Calculated properties

Q: What does r2SCAN+rVV10 shifted to the HSE06 gap give for monoclinic K₃LaY₂Te₆ in C2/m, monoclinic?
A: The refractive index along c* at a wavelength of 589 nm is 2.55, the refractive index n along [010] at λ = 589 nm is 2.82 and the refractive index na at 589 nm is 2.82.

Q: What does r2SCAN+U give for orthorhombic BaEr₂NiO₅ in Immm, orthorhombic?
A: The VB1–VB2 splitting in the spin channel of the VBM is 0.41 eV.

Q: What does HSE06 + spin-orbit coupling give for In0.5Al0.3125Ga0.1875As/InP on InP(001)?
A: The band offset CBM(InP) − CBM(In₀.₅Al₀.₃₁₂₅Ga₀.₁₈₇₅As) is -0.00696 eV, the band offset VBM(In₀.₅Al₀.₃₁₂₅Ga₀.₁₈₇₅As) − VBM(InP) is 0.277 eV, the calculated bandgap of In₀.₅Al₀.₃₁₂₅Ga₀.₁₈₇₅As is 1.11 eV and the calculated bandgap of InP is 1.38 eV.

Task: estimate the r²SCAN result for cubic La₃Ga₅O₁₂ in Ia-3d, cubic.
Answer: average on-site IFC (La) 220 N/m, average on-site IFC (Ga) 296 N/m and average on-site IFC (O) 195 N/m